At the r2SCAN level, FeSi-type cobalt monosilicide shows a magnetic moment per formula unit of 0.00 μB.

At the r2SCAN level, Ag5Mg [P-62m] shows a magnetic moment per formula unit of 0.00 μB.

At the LAK level, SnCo7 [Fm-3m] (remark: another spin order may be lower) shows a magnetic moment per formula unit of 12.33 μB.

At the r2SCAN level, VNbN2 [P63/mmc] (remark: the magnetic order is undecided) shows a magnetic moment per formula unit of 0.00 μB.